Simulation summary

a-Sb39Te39As22 | r2SCAN+rVV10 (remark: a learned potential made the glass) | cv (harmonic, 100 K): 0.178 J g⁻¹ K⁻¹ | cv (harmonic, 150 K): 0.198 J g⁻¹ K⁻¹ | cv (harmonic, 200 K): 0.207 J g⁻¹ K⁻¹ | cv (harmonic, 250 K): 0.211 J g⁻¹ K⁻¹ | cv (harmonic, 300 K): 0.213 J g⁻¹ K⁻¹ | cv (harmonic, 400 K): 0.216 J g⁻¹ K⁻¹
a-La2O3-HfO2 (40 mol% HfO2, balance La2O3) | r2SCAN+rVV10 (remark: a learned potential made the glass) | cv (harmonic, 500 K): 0.349 J g⁻¹ K⁻¹ | cv (harmonic, 600 K): 0.356 J g⁻¹ K⁻¹
a-Te80Si12Ge8 | r2SCAN+rVV10 (remark: a learned potential made the glass) | cv (harmonic, 100 K): 0.171 J g⁻¹ K⁻¹ | cv (harmonic, 150 K): 0.194 J g⁻¹ K⁻¹ | cv (harmonic, 200 K): 0.205 J g⁻¹ K⁻¹ | cv (harmonic, 250 K): 0.211 J g⁻¹ K⁻¹ | cv (harmonic, 300 K): 0.215 J g⁻¹ K⁻¹ | cv (harmonic, 400 K): 0.218 J g⁻¹ K⁻¹
a-Ta2O5-Nb2O5-TiO2-Ga2O3 (26.4 mol% Ta2O5, 24 mol% Nb2O5 and 9.6 mol% Ga2O3, balance TiO2) | r2SCAN+rVV10 (remark: a learned potential made the glass) | cv (harmonic, 500 K): 0.494 J g⁻¹ K⁻¹ | cv (harmonic, 600 K): 0.513 J g⁻¹ K⁻¹
a-Al0.64B0.21Zr0.15O1.27N0.21 | r2SCAN+rVV10 (remark: a learned potential made the glass) | cv (harmonic, 500 K): 0.891 J g⁻¹ K⁻¹ | cv (harmonic, 600 K): 0.943 J g⁻¹ K⁻¹
a-Si0.49C0.51 (density 2.469 g/cm³) | r2SCAN+rVV10 (remark: a learned potential made the glass; the glass is under strong stress) | cv (harmonic, 500 K): 1.03 J g⁻¹ K⁻¹ | cv (harmonic, 600 K): 1.09 J g⁻¹ K⁻¹
a-Se27Te27Ag23Sb23 | r2SCAN+rVV10 (remark: a learned potential made the glass) | cv (harmonic, 500 K): 0.228 J g⁻¹ K⁻¹ | cv (harmonic, 600 K): 0.228 J g⁻¹ K⁻¹
amorphous In50Sn50 oxide | r2SCAN+rVV10 (remark: a learned potential made the glass) | cv (harmonic, 100 K): 0.159 J g⁻¹ K⁻¹ | cv (harmonic, 150 K): 0.234 J g⁻¹ K⁻¹ | cv (harmonic, 200 K): 0.292 J g⁻¹ K⁻¹ | cv (harmonic, 250 K): 0.335 J g⁻¹ K⁻¹ | cv (harmonic, 300 K): 0.366 J g⁻¹ K⁻¹ | cv (harmonic, 400 K): 0.405 J g⁻¹ K⁻¹